First-principles data

r2SCANh run on WAs14O24 (P1) finished: unit cell volume (Z = 1) = 669.2 Å³
EAM (force field) run on intermetallic Pt4PdFe7 (P-1) finished: unit cell volume (Z = 1) = 149.4 Å³
DFT (PBE) run on B6BrK3O10 (R3m) finished: unit-cell volume (hexagonal axes, Z = 3) = 817.8 Å³
vdW-DF run on 6H-zinc sulphide (P63mc) finished: unit cell volume (12 atoms) = 260.2 Å³
DFT (PBEsol) run on hafnium platinum silicide HfPtSi (F-43m) finished: volume of the unit cell = 220.3 Å³, number of formula units Z = 4
DFT (r2SCAN) run on B2O6VZr (R-3) finished: volume of the unit cell (hexagonal axes, Z = 3) = 303.6 Å³, volume per atom = 10.12 Å³
DFT (PBEsol) run on lanthanum lead nitride La3PbN2 (I4/mmm) finished: unit cell volume = 287.4 Å³, number of formula units Z = 2
r2SCAN+D3(BJ) run on Ge3N8Si3 (P-6) finished: unit cell volume = 157.2 Å³, number of formula units Z = 1
DFT (r2SCAN) run on orthorhombic BaF2 (Pnma) finished: volume of the conventional unit cell (12 atoms) = 214.6 Å³
DFT (r2SCAN) run on barium strontium cobalt oxide BaSr2Co3O6 (C2) finished: unit cell volume = 375.1 Å³, number of formula units Z = 2, volume per atom = 15.63 Å³
EAM (force field) run on intermetallic Cu5Al3 (P-6m2) finished: volume of the conventional unit cell (Z = 1) = 116.3 Å³
PET-MAD-S 1.6 (machine-learned potential) run on GaInPSb (R3m) finished: unit cell volume (hexagonal axes) = 328.3 Å³, number of formula units Z = 3
DFT (r2SCAN) run on L21 Co2MnTi (remark: doubtful) finished: unit cell volume = 200.6 Å³, number of atoms in the cell = 16
MS2 run on hafnium aluminum boride Hf2AlB6 (P6/mmm) finished: cell volume V (Z = 1) = 84.35 Å³, volume per atom = 9.372 Å³
r2SCAN+rVV10 run on lithium lutetium selenide LiLuSe2 (R-3m) finished: volume of the conventional unit cell (hexagonal axes, Z = 3) = 261.5 Å³
DFT (PBE) run on intermetallic Ba3Sr (Fm-3m) finished: unit cell volume (16 atoms) = 1022 Å³
DFT (r2SCAN) run on cobalt titanium sulfide CoTi2S4 (P-3m1) finished: unit-cell volume (Z = 2) = 244.0 Å³
DFT-LDA run on intermetallic Mo3Ni (Pm-3n) finished: cell volume V = 110.2 Å³, number of formula units Z = 2
DFT (PBEsol) run on silver magnesium indium telluride AgMg2InTe4 (I-42m) finished: volume of the conventional unit cell = 530.7 Å³, number of formula units Z = 2
PET-OMAD-S (machine-learned potential) run on As3B2GaInSb (Cm) finished: cell volume V = 318.9 Å³, number of formula units Z = 2
PET-OMat-S (machine-learned potential) run on Sn3Ge3Pb4 (Imm2) finished: unit cell volume = 704.9 Å³, number of formula units Z = 2, volume per atom = 35.24 Å³
DFT-LDA run on AsClTe (P63mc) finished: unit cell volume (6 atoms) = 151.9 Å³, volume per atom = 25.31 Å³
MACE-MPA-0 (machine-learned potential) run on intermetallic TaNiCu2 (P4mm) (remark: doubtful: it relaxed to a cell whose proportions differ from the given one's by over 8%) finished: unit cell volume = 53.27 Å³, number of formula units Z = 1
DFT (r2SCAN) run on scandium titanium ruthenium silicide Sc2TiRu3Si3 (Amm2) finished: unit cell volume = 268.3 Å³, number of formula units Z = 2